r2SCAN run on Sc3YNa4Se8 [R-3m] finished: ΔHf = -1.87 eV atom⁻¹
r²SCAN+U run on TlUF5 [P21/c] finished: ΔHf = -3.47 eV atom⁻¹
r²SCAN+rVV10 run on langasite-type STGS finished: ΔHf = -2.97 eV atom⁻¹
LDA run on TaNb3C2Se4 [Cm] (remark: doubtful: it includes the strain energy of another functional's geometry) finished: ΔHf = -0.85 eV atom⁻¹
r²SCAN+rVV10 run on InSiTe3 [R-3] finished: ΔHf = -0.30 eV atom⁻¹
r2SCAN run on GaLu3Ca2Si2O12 [I41/acd] finished: ΔHf = -3.35 eV atom⁻¹
r2SCAN run on InAg2Mg [Fm-3m] finished: ΔHf = -0.16 eV atom⁻¹
r²SCAN+D3(BJ) run on CdI2-type silicon disulfide finished: ΔHf = -0.72 eV atom⁻¹ [expt.: SiS2 (Ibam): formation enthalpy = -250.6 kJ/mol (298 K)]
r²SCAN+rVV10 run on La3NTe3 [P21/c] finished: ΔHf = -1.88 eV atom⁻¹
PBEsol run on Al2Cu2Se2TeS [P1] finished: ΔHf = -0.56 eV atom⁻¹
MACE-MPA-0 (machine-learned potential) run on TiNb2Co [Imm2] finished: ΔHf = -0.05 eV atom⁻¹
r2SCAN run on CuBa2F6 [I4/mmm] finished: ΔHf = -3.42 eV atom⁻¹
r2SCAN run on AlRh2La2 [Immm] finished: ΔHf = -0.82 eV atom⁻¹
rev-vdW-DF2 run on Ba3BiC3H3TeIF6 [P3] finished: ΔHf = -2.09 eV atom⁻¹
r2SCAN run on Al5Ni2V [I4/mmm] finished: ΔHf = -0.47 eV atom⁻¹
r2SCAN run on LiNO2 [Imm2] finished: ΔHf = -0.97 eV atom⁻¹ [expt.: LiNO2 (phase not stated): formation enthalpy = -372.4 kJ/mol (298 K)]
r2SCAN run on antimony(III) oxide [R-3c] finished: ΔHf = -1.31 eV atom⁻¹ [expt.: Sb2O3 (phase not stated): formation enthalpy = -708.8 kJ/mol (298 K)]
r2SCAN run on Zn2Li3SbO6 [C2/m] finished: ΔHf = -1.88 eV atom⁻¹
HSE06 run on Ir2SrBa2O9 [Cm] finished: ΔHf = -1.65 eV atom⁻¹
r²SCAN+U run on Mg30CuCaO32 [P4/mmm] finished: ΔHf = -2.96 eV atom⁻¹
r2SCAN run on Ca7KSi3O12F3 [P31c] finished: ΔHf = -3.40 eV atom⁻¹
r2SCAN run on Zr4MnCa3F24 [Pm-3m] finished: ΔHf = -3.99 eV atom⁻¹
r²SCAN+U run on Sr5Cr3F19 [P1] finished: ΔHf = -3.73 eV atom⁻¹
r²SCAN+rVV10 run on C11H9Cl2NO6 [P-1] finished: ΔHf = -0.45 eV atom⁻¹